{"formula": "Sr2RhCu3Ge4", "sg": "P-4m2", "xc": "r2SCAN meta-GGA", "interband imaginary permittivity ε″ at 3 eV": 6.9, "interband imaginary permittivity ε″ at 5 eV": 7.3}
{"formula": "LaPdSbO₆", "sg": "P3̄1c, No. 163", "case": "n-type carriers", "xc": "HSE06 + SOC", "S (300 K, doping 1e+18 cm⁻³) [μV/K]": -721, "S (300 K, doping 1e+19 cm⁻³) [μV/K]": -523, "S (300 K, doping 1e+20 cm⁻³) [μV/K]": -325, "S (300 K, doping 1e+21 cm⁻³) [μV/K]": -133}
{"formula": "P63/mmc MoTe2(0001) on Fm-3m ZrO2(111), fit 2", "xc": "r2SCAN+rVV10", "ideal work of separation (W_sep) [J/m2]": 0.337, "minimum interfacial distance [angstrom]": 3.22, "dipole potential step across the interface [eV]": 0.0210}
{"formula": "HfTi₂PtN", "sg": "P4/mmm, No. 123", "xc": "r2SCAN meta-GGA", "ρλ figure of merit along the worst transport axis [×10⁻¹⁶ Ω m²]": 20.4}
{"formula": "SrPtIn₆", "sg": "P6̄m2, No. 187", "xc": "r2SCAN+rVV10", "formation energy from the elements [eV/atom]": -0.28}
{"formula": "AgCuSiTe3", "sg": "Cc", "case": "(110) surface", "xc": "r2SCAN meta-GGA", "γ_surf [J/m2]": 0.30}
{"formula": "BiSeI", "sg": "Pnma, No. 62", "xc": "HSE06 + SOC", "intrinsic carrier concentration n_i at T = 900 K [per cm³]": 6.2e+16}
{"formula": "HfTiSi", "sg": "Pnma, No. 62", "xc": "DFT (PBEsol)", "density of states N(E) averaged over approximately E_F ± 0.4 eV [states/eV per atom]": 0.946}
{"formula": "BaTi₅O₁₁", "sg": "P2₁/c, No. 14", "xc": "r2SCAN+rVV10", "calculated energy gap [eV]": 3.11}
{"formula": "SnSe2", "sg": "I-42d", "xc": "r2SCAN+rVV10 and r2SCAN", "elastic constant C11 [GPa]": 29.3, "elastic constant C12 [GPa]": 6.1, "elastic constant C13 [GPa]": 21.5, "elastic constant C33 [GPa]": 38.2, "elastic constant C44 [GPa]": 20.6, "elastic constant C66 [GPa]": 11.5}
{"formula": "Gd₂GeO₅", "sg": "C2/c, No. 15", "case": "at 300 kelvin", "xc": "r2SCAN meta-GGA", "median MFP of heat-carrying phonons [nm]": 25, "thermal-conductivity-weighted median phonon group velocity [km s⁻¹]": 2.3, "median phonon scattering time for heat-carrying modes [ps]": 9.7}
{"formula": "BaCuScSeS₂", "sg": "Cmcm, No. 63", "case": "(0 1 1)-oriented surface, top layer Cu, then SeS, from the bulk band edges", "xc": "r2SCAN meta-GGA", "surface ionization potential [eV]": 5.04}
{"formula": "In", "sg": "R3̄m, No. 166", "xc": "r2SCAN meta-GGA", "formation energy from the elements [eV/atom]": 0.00}
{"formula": "Ta₂W", "sg": "I4/mmm, No. 139", "case": "(0 0 1)-oriented surface, top layer Ta, then W", "xc": "r2SCAN meta-GGA", "γ_surf [J/m2]": 2.86}
{"formula": "CrPtB", "sg": "Cmcm, No. 63", "xc": "r2SCAN meta-GGA", "optical reflectivity R at 450 nm [%]": 53, "optical reflectivity R at 550 nm [%]": 60, "optical reflectivity R at 633 nm [%]": 64, "optical reflectivity R at 650 nm [%]": 65}
{"formula": "CsTl₂TaO₄", "sg": "Imm2, No. 44", "xc": "r2SCAN shifted to the HSE06 gap", "direct absorption edge (α = 1 μm⁻¹) [eV]": 4.01, "calculated onset energy in excess of the band gap E_g [eV]": 0.03, "direct absorption edge (α = 10 μm⁻¹) [eV]": 4.53, "direct-transition absorption coefficient α(589 nm) [per μm]": 0.00, "ideal PCE at 0.5 μm absorber thickness (direct transitions only) [%]": 0.0}
{"formula": "KCe2CuS4", "sg": "Cmcm", "xc": "r2SCAN meta-GGA", "average volume per atom [Å³ per atom]": 25.2}
{"formula": "Y6Ag5Al", "sg": "Cmmm", "xc": "r2SCAN meta-GGA", "modulus of rigidity (G) [GPa]": 30.6, "Young's modulus [GPa]": 80.3, "Poisson ratio": 0.31, "density [g/cc]": 6.37, "bulk modulus of elasticity [GPa]": 70.8, "universal anisotropy factor A_U": 0.26}
{"formula": "TaW3", "sg": "Immm", "xc": "r2SCAN meta-GGA", "electric field gradient (EFG) V_zz at tantalum nuclei [×10²¹ V/m²]": -1.63, "Ta quadrupolar asymmetry parameter η_Q": 0.07, "magnitude of e²qQ/h at the Ta site [MHz]": 125, "highest NQR transition frequency for Ta [MHz]": 26.8}
{"formula": "CaMnHf₂N₄", "sg": "Cmcm, No. 63", "xc": "r2SCAN meta-GGA", "magnitude of the Mn spin magnetic moment with spin-orbit coupling [μB]": 3.10}
{"formula": "Be2B2O5", "sg": "P21", "xc": "TASK", "calculated TASK lowest direct band gap minus fundamental band gap [eV]": 0.43}
{"formula": "SbTeSe4", "sg": "P2/m", "case": "pair: Sb Te", "xc": "PET-MAD, in a cluster expansion on structures that the potential relaxed and DFT didn't", "remark": "not scaled to DFT", "fractional antisite occupancy at 1000 K from a cluster expansion fitted to a machine-learning interatomic potential and scaled to DFT [%]": 50, "DFT-scaled ordering energy (ML potential cluster expansion) [meV/atom]": -1}
{"formula": "Rh₆Zn₅Sn", "sg": "Cmmm, No. 65", "xc": "r2SCAN meta-GGA", "electric field gradient (EFG) V_zz at tin nuclei [×10²¹ V/m²]": -0.62, "Sn quadrupolar asymmetry parameter η_Q": 0.59}
{"formula": "Gd₂Zr₂O₇ pyrochlore", "xc": "r2SCAN, with HSE06's ε∞", "highest optical phonon frequency for q → 0 including the nonanalytic term [1/cm]": 769, "Reststrahlen band width (Re ε < 0) within 770–1250 cm⁻¹ [1/cm]": 0}